Computed values

- CO₂Sc₃ (Immm, no. 71): r²SCAN unit-cell volume 138.7 Å³, number of atoms in the cell 12
- F₆InY (Imma, no. 74): GGA-PBE unit-cell volume 775.7 Å³, number of atoms in the cell 32
- Ir₃MgNb₂ (P4/mmm, no. 123): PET-OMAD-S (machine-learned potential) unit-cell volume (6 atoms) 92.25 Å³
- SiSn (Fmmm, no. 69): r²SCAN unit-cell volume 455.8 Å³, number of formula units Z 8